compound	space group	functional	remark	result
Ca3Pd2Au7	C2/m	PET-MAD-S 1.6 (machine-learned potential)	-	volume of the conventional unit cell (Z = 2) 488.0 Å³; volume per atom 20.33 Å³
Gd3CdC	Pm-3m	r2SCAN	-	cell volume 123.7 Å³; number of formula units Z 1
Y2IrIn	P4/mmm	AM05	-	unit cell volume 90.72 Å³; number of atoms in the cell 4
Ir3MnN	Pm-3m	PET-OMat-S (machine-learned potential)	not the ground state	cell volume (Z = 1) 68.21 Å³
PoS2	P-3m1	HSE06+D3	-	cell volume (3 atoms) 73.44 Å³
C5H6MnN8	Fdd2	r²SCAN+rVV10	-	volume of the conventional unit cell 3414 Å³; number of atoms in the cell 320; volume per atom 10.67 Å³
Ti4O5	I4/m	r2SCAN	-	unit cell volume 181.5 Å³; number of atoms in the cell 18
Hg3ZnSeTe3	Pmm2	PET-OMAD-S (machine-learned potential)	-	volume of the conventional unit cell 251.2 Å³; number of formula units Z 1
In8As3PSb4	P3m1	PET-OMAD-S (machine-learned potential)	-	unit cell volume (16 atoms) 495.4 Å³
Y3RuAl3Si2	P-62m	r2SCAN	-	cell volume (Z = 1) 174.8 Å³
Ca2Ru2C3	P2_1/c	r2SCAN	-	unit cell volume 200.2 Å³; number of atoms in the cell 14
Y4CoNi2Ga	Pmm2	PET-OMat-S (machine-learned potential)	-	cell volume (Z = 1) 167.8 Å³; volume per atom 20.98 Å³
ZrCu	P4/nmm	PBE	-	cell volume 70.04 Å³; number of formula units Z 2
Lu3BS6	Cmc2_1	r²SCAN+D3	-	cell volume V 800.8 Å³; number of atoms in the cell 40
In6HgTe4	P-1	r2SCAN	-	unit cell volume (Z = 1) 344.7 Å³
KLi4BaSb3	P4/mmm	r²SCAN+rVV10	-	volume of the conventional unit cell (Z = 1) 227.4 Å³; volume per atom 25.27 Å³
Li3LuSb2	P-3m1	r2SCAN	-	unit cell volume (Z = 1) 123.9 Å³; volume per atom 20.65 Å³
C15 LaRh2	-	RPBE	-	volume of the unit cell (Z = 8) 467.3 Å³; volume per atom 19.47 Å³
Janus PtSSe	P3m1	PBE+D3(BJ)	-	cell volume (3 atoms) 55.13 Å³
W2CrO9	Cmmm	PET-OMat-S (machine-learned potential)	-	unit cell volume 335.8 Å³; number of formula units Z 2; volume per atom 13.99 Å³
InGaN2	P-4m2	WC	-	unit cell volume 53.34 Å³; number of formula units Z 1
InAlZnO4	R3m	PET-OMat-S (machine-learned potential)	-	cell volume (hexagonal axes) 243.8 Å³; number of atoms in the cell 21
Na2Ti2Sb2O	I4/mmm	MACE-MPA-0 (machine-learned potential)	-	unit-cell volume (Z = 2) 286.3 Å³
monoclinic SrBiO3	-	r2SCAN	-	volume of the unit cell (20 atoms) 311.2 Å³
TiSiP2	Pm	PBEsol	-	unit cell volume (Z = 1) 58.31 Å³
Hf4GaP	I422	r2SCAN	-	unit cell volume (12 atoms) 222.5 Å³
La7As8	P-1	r²SCAN+rVV10	-	unit cell volume (30 atoms) 866.7 Å³
Hf4W	I4/m	optB88-vdW	-	unit-cell volume 209.5 Å³; number of atoms in the cell 10
Mn2Ni5Si	Pbam	r2SCAN	-	cell volume V 181.1 Å³; number of formula units Z 2
ScAl	Fd-3m	PBE	-	unit-cell volume (16 atoms) 313.0 Å³
Ta5WMo6	Immm	PBEsol	-	unit cell volume 388.1 Å³; number of formula units Z 2; volume per atom 16.17 Å³
InBN2	P-62m	rev-vdW-DF2	-	volume of the conventional unit cell 149.1 Å³; number of atoms in the cell 12